Computed values

optB88-vdW gives the neutral Ag_Se defect in Pd2AgSe4 (Fd-3m) (vs. pure elements, 56 atoms/cell) (remark: doubtful: it includes the strain energy of another functional's geometry) an E_form of 1.19 eV. r²SCAN gives ScCo6Al5 (Cmmm) a formation energy from the elements of -0.48 eV atom⁻¹. r2SCAN shifted to the HSE06 gap predicts that NaCd2AlF8 (Cmmm) has a long-wavelength refractive index of 1.44, an electronic part of the relative permittivity (εel) of 2.08, a real refractive index (589 nm) of 1.45, an optical birefringence (λ → ∞) of 0.021, an optical birefringence at 589 nm of 0.022 and a Vd of 84. r²SCAN predicts that WMo3 (R-3m) has a one-dimensional rms displacement of W atoms at 0 K of 0.026 Å and a one-dimensional rms displacement of Mo atoms at 0 K of 0.031 Å. r2SCAN+rVV10 gives Ra3Sb2S8 (P-3m1) a hole eff. mass (ab plane) of 0.76 mₑ. r²SCAN gives MgTi2Pt2CuZn2 (P-4m2) a Zn 3d orbital occupancy per atom of 10 and a DOS-weighted average of E − EF over occupied Zn 3d states of -7.27 eV. r²SCAN predicts that MgIn6Ga8 (R-3) has an average Bader volume of Mg of 6.8 Å3, an average Bader volume of In of 24.9 Å3 and an average Bader volume of Ga of 21.2 Å3. r²SCAN gives Pd3Bi2Se (C2/c) a bare intraband plasma frequency ħω_p of 3.53 eV, a minimum unscreened plasma energy over polarizations of 2.64 eV, a lowest volume plasmon energy Ep of 15.72 eV, a localized surface plasmon resonance quality factor −ε1/ε2 at 633 nm of 0.41, a solar absorptance of an opaque sample of 33 % and a daylight transmittance of a 10 nm film of 19 %.